Calculated properties

beta-MoSi2 [P6222] was studied in DFT (LDA), where its conventional cell volume (9 atoms) equals 117.1 Å³.

Within r2SCAN+U, NaScVCl6 [P-31c] is found to have a unit-cell volume (18 atoms) of 435.6 Å³.

Within DFT-r2SCAN, tetragonal BaC2 [I4/mmm] is found to have a cell volume (Z = 2) of 138.8 Å³ and a volume per atom of 23.13 Å³.

Cs5Sr2BiSb2 [I4mm] was studied in DFT-PBE, where its cell volume (20 atoms) equals 1015 Å³.

TiSSe [P3m1] was studied in PBE+D3(BJ), where its unit cell volume (Z = 1) equals 58.07 Å³ and its volume per atom equals 19.36 Å³.

Within r2SCAN+U, rhodochrosite (MnCO3) [R-3c] is found to have a unit cell volume (hexagonal axes, 30 atoms) of 310.2 Å³.

NaLaRuH6 [F-43m] was studied in DFT-r2SCAN, where its cell volume V (36 atoms) equals 387.7 Å³ and its volume per atom equals 10.77 Å³.

TiPd2Zn [P4/mmm] was studied in PET-OMAD-S (machine-learned potential), where its volume of the unit cell equals 58.31 Å³, its number of formula units Z equals 1 and its volume per atom equals 14.58 Å³.

WRuO4 [Pmmm] was studied in DFT-PBE, where its volume of the conventional unit cell equals 133.1 Å³ and its number of formula units Z equals 2.

ZrSSe [P-3m1] was studied in PBE+D3(BJ), where its volume of the conventional unit cell (6 atoms) equals 135.2 Å³ and its volume per atom equals 22.54 Å³.

Within DFT-r2SCAN, LiSrP [P-6m2] is found to have a unit cell volume of 67.49 Å³ and a number of formula units Z of 1.

Within DFT-PBE, cubic BAs [F-43m] is found to have a unit cell volume of 112.1 Å³ and a number of atoms in the cell of 8.